According to LDA, SeTeTi [F-43m] has a cell volume V of 1117 Å³ and a number of formula units Z of 16. At the r2SCAN level, Si2Ti [Immm] shows a cell volume V of 83.57 Å³ and a number of formula units Z of 2.